Simulation summary

Formula; Symmetry; Case; Functional; Cleavage energy [J/m²]
InSb3S6; Cmc21; sheet, 1 layer; HSE06+D3; 0.27
SnS2; R-3m; sheet, 1 layer; r²SCAN+rVV10; 0.26